First-principles data

- Sn2AgCu5Sb2 (Pm, No. 6): PET-OMat-S (machine-learned potential) average volume per atom 18.2 Å³/atom
- ordered Sc2Se0.5S2.5 (C2/m, No. 12), p-type carriers: HSE06 + spin-orbit coupling Seebeck coefficient at 900 K and a carrier concentration of 1e+18 cm⁻³ 363 μV/K, Seebeck coefficient at 900 K and a carrier concentration of 1e+19 cm⁻³ 503 μV/K, Seebeck coefficient at 900 K and a carrier concentration of 1e+20 cm⁻³ 315 μV/K, Seebeck coefficient at 900 K and a carrier concentration of 1e+21 cm⁻³ 144 μV/K